Simulation summary

r2SCAN predicts that Mg6GaO8 (Fm-3m) has a S_vib(50 K) of 3 J/(mol K), a S_vib(100 K) of 28 J/(mol K), a S_vib(200 K) of 126 J/(mol K), a S_vib(298 K) of 226 J/(mol K), a S_vib(600 K) of 452 J/(mol K) and a S_vib(1000 K) of 634 J/(mol K).

r2SCAN+U gives Mn5O15Sr6 (R32) a S_vib(50 K) of 42 J/(mol K), a S_vib(100 K) of 153 J/(mol K), a S_vib(200 K) of 377 J/(mol K), a S_vib(298 K) of 564 J/(mol K), a S_vib(600 K) of 959 J/(mol K) and a S_vib(1000 K) of 1279 J/(mol K).